DFT results

r2SCAN meta-GGA predicts that LaZn3Ga (space group I4mm) has an interband ε2 averaged over 800–2500 nm of 27.
r2SCAN meta-GGA gives the (103) surface of TlCu2S2 (space group I4/mmm) (top layer Cu, then S) a surface formation energy of 0.32 J/m².
DD-PBE0 predicts that ordered Ga0.5Al0.5P0.5As0.5 (space group P3m1) (-1.5% (0001) biaxial strain) has a calculated lowest direct bandgap of 1.861 eV.
r²SCAN+rVV10 gives Sr4PbSe5 (space group I4/m) an energy above hull (E_hull) of 4 meV/atom, an atomisation energy per atom of 4.48 eV per atom, a density ρ of 5.24 g/cm3 and a spin-orbit-corrected formation energy per atom of -2.017 eV per atom.
r2SCAN meta-GGA gives NaErO2 (space group C2/c) a stiffness coefficient c44 of 75.2 GPa, a stiffness coefficient c55 of 74.6 GPa, a stiffness coefficient c66 of 86.4 GPa, a stiffness coefficient c15 of -6.9 GPa, a stiffness coefficient c25 of -3.2 GPa and a stiffness coefficient c35 of -23.6 GPa.
r2SCAN meta-GGA gives RuSi (space group Immm) a Drude plasma energy of 4.2 eV, a Fermi-surface rms of the electron group velocity of 0.49 ×10⁶ m/s, an ω_log of 23 meV, a root-mean-square phonon energy ħω_2 weighted by electron–phonon coupling of 26 meV, a λ⟨(ħω)²⟩ of 210 meV² and a median phonon energy weighted by α²F(ω)/ω of 22 meV.
r2SCAN meta-GGA gives MnAuAl (space group P63/mmc) a worst-axis ρ0λ of 27.3 ×10⁻¹⁶ Ω m².
r2SCAN meta-GGA predicts that Ru-99 Moessbauer spectrometry of CaNiRuAs2 (space group I-4m2) has a chemical isomer shift of Ru relative to ruthenium metal of -0.46 mm/s, an e²qQ for Ru of -0.02 mm/s, a Ru-site Vzz of -0.21 ×10²¹ V/m² and an asymmetry parameter of the electric field gradient at Ru of 0.00.
r2SCAN meta-GGA predicts that the (10-1) surface of Rb3NaTiO4 (space group P21/c) (top layer Na, then Rb) has a surface relaxation Δz of the outer Na atoms (relative to the slab center, outward positive) of -0.33 Å.
r2SCAN meta-GGA predicts that TiV3 (space group Fm-3m) has an atomic volume of 15.0 Å³/atom.
r²SCAN shifted to the HSE06 gap predicts that Cs2TlCuF6 (space group Fm-3m) has a direct absorption coefficient at 589 nm of 16 per μm and an ideal solar conversion efficiency of a 0.5 micron thick PV cell without phonon-assisted absorption of 28.6 %.
r²SCAN+rVV10 gives C10H20I2N2O2Si2 (space group P21/c) a hole effective mass mh* at 5° from [100] of 46 m_0.
r2SCAN meta-GGA gives ZrAuIn (space group F-43m) a band gap pressure coefficient of 5.9 meV/GPa, a calculated band gap volume deformation potential of -0.70 eV, a calculated change in the smallest direct energy gap per unit volumetric strain of -0.47 eV and a hydrostatic bulk modulus of 119 GPa.
r2SCAN meta-GGA predicts that InGa3AlAs5 (space group Imm2) has a calculated band gap Eg of 0.87 eV.
HSE06 hybrid DFT gives Ti on Hf's site next to a vacancy of Hf in HfO2 (space group Pca21) (remark: Ti_Hf–v_Hf(+2) can rearrange into a lower defect; the host may rearrange around Ti_Hf–v_Hf(+2); Ti_Hf–v_Hf can rearrange into a lower defect; shallow levels aren't counted) a highest stable charge state q_max of 2 e.
r2SCAN meta-GGA predicts that WCo23Rh24As24 (space group Pm) has a density ρ of 10.25 g/cm3, a decomposition energy (negative if stable) of 136 meV/atom, an atomisation energy per atom of 4.62 eV per atom and a Fermi-level density of states of 0.50 per eV per atom.